Calculated properties

cubic NpAl$_3$ [Pm$\bar{3}$m]
functional: r2SCAN
volume of the conventional unit cell: 77.68 Å³
number of formula units Z: 1

wadsleyite-type Mn$_2$GeO$_4$
functional: r2SCAN+U
volume of the conventional unit cell: 641.2 Å³
number of atoms in the cell: 56

Sc2IrZn [Fm-3m]
functional: r2SCAN
volume of the conventional unit cell (Z = 4): 277.9 Å³

cubic MnRuAl$_2$ [Fm$\bar{3}$m]
functional: r2SCAN
volume of the conventional unit cell: 217.3 Å³
number of atoms in the cell: 16

orthorhombic Y$_4$SbP$_2$ [Cmcm]
functional: r2SCAN+rVV10
volume of the conventional unit cell: 721.6 Å³
number of atoms in the cell: 28

cubic Tb$_2$Cd$_3$Si$_3$O$_{12}$ [Ia$\bar{3}$d]
functional: PBEsol
volume of the conventional unit cell: 1952 Å³
number of formula units Z: 8
volume per atom: 12.20 Å³

AgBi4S7 [Cm]
functional: r2SCAN+rVV10
volume of the conventional unit cell: 587.0 Å³
number of formula units Z: 2
volume per atom: 24.46 Å³

rhombohedral Pd$_3$AgSn [R3m]
functional: PBEsol
volume of the conventional unit cell (hexagonal axes): 250.1 Å³
number of atoms in the cell: 15

trigonal Li$_6$Zn$_2$In$_4$Ga$_8$Se$_{12}$S$_5$ [P$\bar{3}$m1]
functional: r2SCAN+rVV10
volume of the conventional unit cell: 845.8 Å³
number of atoms in the cell: 37

rhombohedral MoS$_2$
functional: rVV10
volume of the conventional unit cell (hexagonal axes, 9 atoms): 166.2 Å³

trigonal CdInPS [P3m1]
functional: r2SCAN
volume of the conventional unit cell: 102.4 Å³
number of atoms in the cell: 4
volume per atom: 25.61 Å³

orthorhombic V$_4$WRu [Cmmm]
functional: PBEsol
volume of the conventional unit cell: 160.1 Å³
number of atoms in the cell: 12
volume per atom: 13.34 Å³

monoclinic ZnN$_2$ [C2/m]
functional: r2SCAN+rVV10
volume of the conventional unit cell: 80.14 Å³
number of atoms in the cell: 6
volume per atom: 13.36 Å³

tetragonal Au$_2$AgSn [P4/mmm]
functional: TM
volume of the conventional unit cell (4 atoms): 74.62 Å³

TiNbMo [Imma]
functional: PBEsol
volume of the conventional unit cell: 207.2 Å³
number of formula units Z: 4
volume per atom: 17.27 Å³

Cu2V2Se3S3 [Pm]
functional: vdW-DF3-opt2
volume of the conventional unit cell: 177.2 Å³
number of atoms in the cell: 10

tetragonal Ni$_{12}$PtGa$_3$ [P4/mmm]
functional: r2SCAN
volume of the conventional unit cell (16 atoms): 180.6 Å³

monoclinic Li$_3$NiCoMnO$_6$ [C2]
functional: PBE+U
volume of the conventional unit cell: 209.3 Å³
number of formula units Z: 2
volume per atom: 8.720 Å³

BaAl2ZrO6 [R32]
functional: r2SCAN
volume of the conventional unit cell (hexagonal axes): 325.4 Å³
number of atoms in the cell: 30

CuNiGaAl [P4mm]
functional: MS0
volume of the conventional unit cell: 49.03 Å³
number of formula units Z: 1

face-centered cubic Au
functional: PBE
volume of the conventional unit cell (4 atoms): 71.76 Å³
volume per atom: 17.94 Å³

tetragonal Bi$_3$S$_3$O$_2$ [I4/mmm]
functional: HSE06+D3(BJ)
volume of the conventional unit cell (Z = 4): 633.0 Å³

tetragonal Na$_3$AuI$_2$ [I4/mmm]
functional: PBEsol
volume of the conventional unit cell: 368.2 Å³
number of formula units Z: 2

monoclinic AlInN$_2$ [C2/m]
functional: PET-OMAD-S (machine-learned potential)
volume of the conventional unit cell: 254.9 Å³
number of atoms in the cell: 24

Cs2NaI3 [P-3m1]
functional: PBEsol
volume of the conventional unit cell (Z = 1): 282.8 Å³

BN [F-43m]
functional: PBE
volume of the conventional unit cell: 47.62 Å³
number of formula units Z: 4

trigonal Rh$_2$In$_2$Sn [P$\bar{3}$m1]
functional: r2SCAN+SOC
volume of the conventional unit cell: 95.55 Å³
number of formula units Z: 1
volume per atom: 19.11 Å³

monoclinic Rb$_4$SnO$_3$ [Cc]
functional: r2SCAN+rVV10
volume of the conventional unit cell: 796.8 Å³
number of atoms in the cell: 32

monoclinic Tl$_2$CeP$_2$S$_7$ [P2$_1$/c]
functional: LDA
volume of the conventional unit cell (Z = 4): 1111 Å³

Zr2Ir3In2 [R-3m]
functional: r2SCAN+SOC
volume of the conventional unit cell (hexagonal axes): 400.9 Å³
number of atoms in the cell: 21
volume per atom: 19.09 Å³

RbLi2InBr4Cl2 [P-1]
functional: PET-MAD-S 1.6 (machine-learned potential)
volume of the conventional unit cell (Z = 1): 308.8 Å³

hexagonal Sc$_6$CuTe$_2$ [P$\bar{6}$2m]
functional: HSE06
volume of the conventional unit cell: 197.7 Å³
number of atoms in the cell: 9